r2SCAN+rVV10 gives NaGe2MoO6 (C2/c) a maximum local magnetic moment of 1.66 Bohr magnetons and a magnetization of 0.29 T. GGA-PBE predicts that MnAs$_2$ (#58) has a maximum local magnetic moment of 1.05 Bohr magnetons, a magnetization of 0.24 T, an abs(P(E$_F$)) of 100 % and a min(E$_{non}$-FM) − E$_{FM}$ of 12 meV per magnetic atom. r2SCAN+U predicts that A-site-ordered perovskite TmCu3Fe4O12 (Im-3) (remark: 4f moments left out) has a maximum local magnetic moment of 3.90 Bohr magnetons, a magnetization of 0.00 T and a min(E$_{non}$-FM) − E$_{FM}$ of -202 meV per magnetic atom. r2SCAN meta-GGA predicts that Fe$_5$B$_2$ (#15) has a maximum local magnetic moment of 2.55 Bohr magnetons, a magnetization of 1.98 T, an abs(P(E$_F$)) of 29 % and a min(E$_{non}$-FM) − E$_{FM}$ of 157 meV per magnetic atom. r2SCAN meta-GGA gives CeY3S6 (P21/m) (remark: the magnetic order is undecided) a maximum local magnetic moment of 0.99 Bohr magnetons, a magnetization of 0.05 T and a min(E$_{non}$-FM) − E$_{FM}$ of 0.0 meV per magnetic atom. r2SCAN meta-GGA predicts that Ba$_2$PdO$_4$ (#139) (remark: the magnetic order is undecided) has a maximum local magnetic moment of 0.09 Bohr magnetons, a magnetization of 0.02 T, an abs(P(E$_F$)) of 5 % and a min(E$_{non}$-FM) − E$_{FM}$ of 0.0 meV per magnetic atom. r2SCAN meta-GGA predicts that Co2BeSi (P21) (remark: the magnetic order is undecided) has a maximum local magnetic moment of 0.81 Bohr magnetons, a magnetization of 0.29 T, an abs(P(E$_F$)) of 13 % and a min(E$_{non}$-FM) − E$_{FM}$ of 3.6 meV per magnetic atom. r2SCAN meta-GGA gives TiCo2PtH (P4/mmm) a maximum local magnetic moment of 0.92 Bohr magnetons, a magnetization of 0.21 T and an abs(P(E$_F$)) of 75 %. r2SCAN meta-GGA gives Li$_4$CrTiO$_6$ (#5) a maximum local magnetic moment of 1.63 Bohr magnetons, a magnetization of 0.23 T and a min(E$_{non}$-FM) − E$_{FM}$ of 0.0 meV per magnetic atom. r2SCAN meta-GGA gives SrTc$_2$O$_6$ (#136) a maximum local magnetic moment of 0.77 Bohr magnetons, a magnetization of 0.00 T, an abs(P(E$_F$)) of 0.0 % and a min(E$_{non}$-FM) − E$_{FM}$ of -29 meV per magnetic atom. r2SCAN meta-GGA predicts that NiCoO$_3$ (#166) has a maximum local magnetic moment of 1.57 Bohr magnetons, a magnetization of 0.00 T and a min(E$_{non}$-FM) − E$_{FM}$ of -5 meV per magnetic atom. r2SCAN+U gives Ni6Pa2O11 (I4/mmm) a maximum local magnetic moment of 1.66 Bohr magnetons, a magnetization of 0.00 T and a min(E$_{non}$-FM) − E$_{FM}$ of -81 meV per magnetic atom. r2SCAN meta-GGA predicts that Sr$_2$Fe$_3$O$_6$Te (#139) has a maximum local magnetic moment of 3.47 Bohr magnetons, a magnetization of 0.00 T and a min(E$_{non}$-FM) − E$_{FM}$ of -479 meV per magnetic atom. r2SCAN meta-GGA predicts that MgFe5As3 (P4/nmm) (remark: the magnetic order is undecided) has a maximum local magnetic moment of 3.01 Bohr magnetons, a magnetization of 0.00 T, an abs(P(E$_F$)) of 0.0 % and a min(E$_{non}$-FM) − E$_{FM}$ of -3 meV per magnetic atom. GGA-PBE gives Sc$_2$TiPt$_5$ (#123) a maximum local magnetic moment of 0.37 Bohr magnetons, a magnetization of 0.00 T, an abs(P(E$_F$)) of 0.0 % and a min(E$_{non}$-FM) − E$_{FM}$ of -1 meV per magnetic atom. r2SCAN meta-GGA gives Fe$_2$RhSi (#166) a maximum local magnetic moment of 2.96 Bohr magnetons, a magnetization of 1.28 T, an abs(P(E$_F$)) of 10 % and a min(E$_{non}$-FM) − E$_{FM}$ of 68 meV per magnetic atom. r2SCAN meta-GGA gives AcNbO3 (Pm-3m) a maximum local magnetic moment of 0.50 Bohr magnetons, a magnetization of 0.00 T, an abs(P(E$_F$)) of 0.0 % and a min(E$_{non}$-FM) − E$_{FM}$ of -30 meV per magnetic atom. r2SCAN+rVV10 predicts that Eu$_2$GaO$_4$ (#139) (remark: the magnetic order is undecided) has a maximum local magnetic moment of 6.32 Bohr magnetons, a magnetization of 1.72 T, an abs(P(E$_F$)) of 100 % and a min(E$_{non}$-FM) − E$_{FM}$ of 3 meV per magnetic atom. Experimentally, KNiF3 (Pm-3m) has an ordered moment of 2.2 μB (perovskite, for Ni). r2SCAN meta-GGA gives perovskite KNiF3 (Pm-3m) a maximum local magnetic moment of 1.68 Bohr magnetons, a magnetization of 0.00 T and a min(E$_{non}$-FM) − E$_{FM}$ of -113 meV per magnetic atom. r2SCAN meta-GGA gives Co$_5$Zn (#164) a maximum local magnetic moment of 2.14 Bohr magnetons, a magnetization of 1.59 T, an abs(P(E$_F$)) of 73 % and a min(E$_{non}$-FM) − E$_{FM}$ of 81 meV per magnetic atom. r2SCAN+U predicts that FeBrCl$_2$ (#12) has a maximum local magnetic moment of 4.02 Bohr magnetons, a magnetization of 0.00 T and a min(E$_{non}$-FM) − E$_{FM}$ of -4 meV per magnetic atom. r2SCAN+U predicts that Lu$_2$CuTiO$_6$ (#26) has a maximum local magnetic moment of 0.64 Bohr magnetons, a magnetization of 0.00 T and a min(E$_{non}$-FM) − E$_{FM}$ of -6.2 meV per magnetic atom. As measured, YNiO3 (P21/c) has an ordered moment of 0.7 μB (monoclinic perovskite, for Ni, Ni4+ site of charge-disproportionated structure). r2SCAN+U gives monoclinic YNiO$_3$ a maximum local magnetic moment of 1.48 Bohr magnetons, a magnetization of 0.22 T and a min(E$_{non}$-FM) − E$_{FM}$ of 29 meV per magnetic atom. r2SCAN+rVV10 predicts that LuZr$_2$N (#156) has a maximum local magnetic moment of 0.23 Bohr magnetons, a magnetization of 0.04 T, an abs(P(E$_F$)) of 70 % and a min(E$_{non}$-FM) − E$_{FM}$ of 5 meV per magnetic atom.